Simulation summary

Q: What does r2SCAN+rVV10 give for BeBrCl (space group Cmmm)?
A: The unit cell volume (12 atoms) is 278.4 Å³.